Simulation summary

With r²SCAN with HSE06 band edges, we obtain for H at an interstitial site (Hᵢ) in CaGa₂P₂ (space group P6₃/mmc) (at the allowed chemical potentials that minimize its formation energy) an E_f(q = +1, EF = E_VBM) of 1.90 eV, an E_f(q = 0, EF = E_VBM) of 1.79 eV and an E_f(q = -1, EF = E_VBM) of 1.80 eV. Calculations on a Te antisite on the Al site (Te_Al) in Ag₂Al₂S₃Te (space group C2) (at the allowed chemical potentials that minimize its formation energy) with r²SCAN with HSE06 band edges yield an E_f(q = +2, EF = E_VBM) of 1.72 eV, an E_f(q = +1, EF = E_VBM) of 1.30 eV, an E_f(q = 0, EF = E_VBM) of 2.44 eV, an E_f(q = -1, EF = E_VBM) of 3.96 eV, an E_f(q = -2, EF = E_VBM) of 6.22 eV and an E_f(q = -3, EF = E_VBM) of 9.21 eV. Calculations on Ge vacancy in Ag2HgGeTe2S2 (space group C2) (in the growth that favours it most) with r²SCAN+rVV10 with HSE06 band edges yield an E_f(q = +2, EF = E_VBM) of 0.90 eV, an E_f(q = +1, EF = E_VBM) of 1.60 eV, an E_f(q = 0, EF = E_VBM) of 1.65 eV, an E_f(q = -1, EF = E_VBM) of 2.47 eV, an E_f(q = -2, EF = E_VBM) of 3.39 eV and an E_f(q = -3, EF = E_VBM) of 4.62 eV. Calculations on a Mg-for-Ga substitution (Mg_Ga) in Ag₂Ga₂SeTe₃ (space group C2) (at the allowed chemical potentials that minimize its formation energy) with r²SCAN+rVV10 with HSE06 band edges yield an E_f(q = 0, EF = E_VBM) of 1.22 eV and an E_f(q = -1, EF = E_VBM) of 1.25 eV. With r²SCAN with HSE06 band edges, we obtain for a Sc-site vacancy (V_Sc) in spinel O₄Sc₂Zn (at the allowed chemical potentials that minimize its formation energy) an E_f(q = +1, EF = E_VBM) of 4.34 eV, an E_f(q = -2, EF = E_VBM) of 7.91 eV and an E_f(q = -3, EF = E_VBM) of 9.86 eV. Calculations on Er on In's site in ZnInGaO4 (space group R3m) (in the growth that favours it most) with r²SCAN with HSE06 band edges (remark: further charges may be stable) yield an E_f(q = 0, EF = E_VBM) of 0.40 eV. Calculations on Ho on Ag's site in Ag2GaBO4 (space group I-4) (site 2a at 0 0 0, in equilibrium with the phases into which the crystal would decompose) with r²SCAN with HSE06 band edges (remark: further charges may be stable) yield an E_f(q = +1, EF = E_VBM) of 1.57 eV and an E_f(q = 0, EF = E_VBM) of 3.60 eV. With r²SCAN with HSE06 band edges, we obtain for interstitial O in orthorhombic LaInO3 (space group Pnma) (in the growth that favours it most) an E_f(q = +2, EF = E_VBM) of 1.79 eV, an E_f(q = +1, EF = E_VBM) of 1.84 eV, an E_f(q = 0, EF = E_VBM) of 2.59 eV, an E_f(q = -1, EF = E_VBM) of 5.08 eV and an E_f(q = -2, EF = E_VBM) of 7.09 eV. Calculations on interstitial H in δ-GeS2 (space group I41/acd) (in the growth that favours it most) with r²SCAN+rVV10 with HSE06 band edges yield an E_f(q = +1, EF = E_VBM) of -0.44 eV, an E_f(q = 0, EF = E_VBM) of 1.94 eV and an E_f(q = -1, EF = E_VBM) of 4.12 eV. With r²SCAN with HSE06 band edges, we obtain for Mn on Ba's site in cubic BaF2 (space group Fm-3m) (in the growth that favours it most) an E_f(q = +2, EF = E_VBM) of -5.55 eV, an E_f(q = +1, EF = E_VBM) of -2.69 eV, an E_f(q = -1, EF = E_VBM) of 8.59 eV, an E_f(q = -2, EF = E_VBM) of 16.52 eV and an E_f(q = -3, EF = E_VBM) of 25.24 eV. Calculations on an In-for-Zn substitution (In_Zn) in defect chalcopyrite Al₂Se₄Zn (at the allowed chemical potentials that minimize its formation energy) with r²SCAN with HSE06 band edges yield an E_f(q = +1, EF = E_VBM) of -1.62 eV and an E_f(q = -1, EF = E_VBM) of 3.81 eV. Calculations on K on Ba's site in Ba2Bi2O5 (space group P21/c) (in the growth that favours it most) with r²SCAN with HSE06 band edges yield an E_f(q = -1, EF = E_VBM) of 1.46 eV. With r²SCAN with HSE06 band edges, we obtain for a native S interstitial (Sᵢ) in CdMg₅S₆ (space group C2/m) (at the allowed chemical potentials that minimize its formation energy) an E_f(q = +2, EF = E_VBM) of 1.54 eV, an E_f(q = +1, EF = E_VBM) of 1.62 eV, an E_f(q = 0, EF = E_VBM) of 2.12 eV, an E_f(q = -1, EF = E_VBM) of 5.83 eV and an E_f(q = -2, EF = E_VBM) of 8.80 eV. Calculations on Mg on Lu's site in scheelite LuNbO4 (space group I41/a) (in the growth that favours it most) with r²SCAN with HSE06 band edges yield an E_f(q = -1, EF = E_VBM) of 3.21 eV. With r²SCAN+rVV10 with HSE06 band edges, we obtain for a native Se interstitial (Seᵢ) in PtSe₄Te (space group C2/m) (at the allowed chemical potentials that minimize its formation energy) (remark: further charges may be stable) an E_f(q = 0, EF = E_VBM) of 1.16 eV and an E_f(q = -2, EF = E_VBM) of 1.37 eV. With r²SCAN+rVV10 with HSE06 band edges, we obtain for a C-for-O substitution (C_O) in HLiO₃PTl (space group C2) (4c position, (x, y, z) = (0.14, 0.19, 0.27), μi fixed by equilibrium with the crystal's decomposition products) an E_f(q = +4, EF = E_VBM) of 2.32 eV, an E_f(q = +3, EF = E_VBM) of 2.19 eV, an E_f(q = +2, EF = E_VBM) of 2.88 eV, an E_f(q = +1, EF = E_VBM) of 4.30 eV, an E_f(q = 0, EF = E_VBM) of 6.29 eV and an E_f(q = -1, EF = E_VBM) of 8.56 eV.